First-principles data

Crystal  Symmetry  Method  Result
CaZrO  P-3m1, no. 164  DFT-r2SCAN  unit-cell volume (6 atoms) 108.9 Å³
GeSi4  R3m, no. 160  GFN1-xTB (tight binding)  conventional cell volume (hexagonal axes) 672.2 Å³; number of formula units Z 6
MgNiPt3O8  R-3m  r²SCAN+U  unit-cell volume (hexagonal axes, 39 atoms) 473.9 Å³
KInO2  P63/mmc, no. 194  DFT (LDA)  conventional cell volume (8 atoms) 110.4 Å³
HgGe2Bi2  P-3m1, no. 164  r²SCAN+rVV10  volume of the unit cell (Z = 16) 2278 Å³
HgCTe2  R3m  DFT (LDA)  unit cell volume (hexagonal axes, 12 atoms) 280.7 Å³
ordered Mg0.5Hg0.5SiAs2  I-4, no. 82  HSEsol  volume of the conventional unit cell (16 atoms) 369.3 Å³
RbCl3  R-3m, no. 166  PBEsol+D3(BJ)  unit-cell volume (hexagonal axes) 485.9 Å³; number of atoms in the cell 12
AgPdIrO4  Imma, no. 74  DFT-r2SCAN  cell volume V 364.6 Å³; number of atoms in the cell 28
TlAuSe  Pmma, no. 51  r²SCAN+rVV10  conventional cell volume 163.3 Å³; number of formula units Z 2
MgZnSi2As4  Pc  PBEsol+D3(BJ)  cell volume V 354.5 Å³; number of formula units Z 2
Pd4Pt2AlIn  I4/mmm  DFT-HSE06  conventional cell volume 244.8 Å³; number of formula units Z 2; volume per atom 15.30 Å³
Sc2AlGaN4  C2/m  PET-OMAD-S (machine-learned potential)  cell volume V 160.1 Å³; number of formula units Z 2
Zr2TaRu6In3  Cmmm, no. 65  DFT-r2SCAN  unit cell volume 397.6 Å³; number of formula units Z 2
Ag4TeSe5  P-1, no. 2  DFT-r2SCAN  unit-cell volume 466.8 Å³; number of formula units Z 2
YBiSe2  P4/mmm, no. 123  MACE-MPA-0 (machine-learned potential)  volume of the unit cell 107.8 Å³; number of atoms in the cell 4; volume per atom 26.94 Å³